Simulation summary

ordered Hg₀.₅Zn₀.₅S (space group Pmn2₁, No. 31); HSE06 with spin–orbit coupling; ratio of a-axis electrical conductivity to relaxation time at 900 K without doping 0.00070 ×10¹⁸ per Ω m s; σbb/τ at zero doping and T = 900 K 0.00058 ×10¹⁸ per Ω m s; intrinsic electrical conductivity in the c direction divided by the relaxation time at 900 K 0.00057 ×10¹⁸ per Ω m s